Q: What does DFT-r2SCAN give for the (110) surface of Yb2MnS4 (space group Fd-3m) (ending in YbS1.5 (out of YbS2) over YbMnS2)?
A: The vacuum work function is 5.0 eV.